monoclinic ZrO₂, nitrogen–magnesium complex (N(O)–Mg(Zr)); DFT (r2SCAN); lowest energy found relative to the nearest-neighbour configuration for defects 3.88 Å apart in charge state -3 -0.34 eV; lowest energy found relative to the nearest-neighbour configuration for defects 4.05 Å apart in charge state -3 -0.28 eV; lowest energy found relative to the nearest-neighbour configuration for defects 4.27 Å apart in charge state -3 -0.34 eV; lowest energy found relative to the nearest-neighbour configuration for defects 4.4 Å apart in charge state -3 -0.38 eV; lowest energy found relative to the nearest-neighbour configuration for defects 4.47 Å apart in charge state -3 -0.32 eV; lowest energy found relative to the nearest-neighbour configuration for defects 4.52 Å apart in charge state -3 -0.27 eV
w-AlN, titanium–silicon complex (Ti(Al)–Si(Al)); DFT (r2SCAN); lowest energy found relative to the nearest-neighbour configuration for defects 4.37 Å apart in charge state +2 -0.18 eV